When orthorhombic La3Ni2Pd2Ge4 in No. 71 is calculated with r2SCAN meta-GGA, the imaginary dielectric function ε2 (interband only) at 3 eV is 11 and the imaginary dielectric function ε2 (interband only) at 5 eV is 8.5. We ran r2SCAN+rVV10 on monoclinic AgTa4Se6S2 in No. 12 and found that its imaginary dielectric function ε2 (interband only) at 0.5 eV is 24, its imaginary dielectric function ε2 (interband only) at 0.75 eV is 5.5, its imaginary dielectric function ε2 (interband only) at 1 eV is 4.3, its imaginary dielectric function ε2 (interband only) at 1.25 eV is 4.3, its imaginary dielectric function ε2 (interband only) at 1.5 eV is 1.8 and its imaginary dielectric function ε2 (interband only) at 2 eV is 3.6.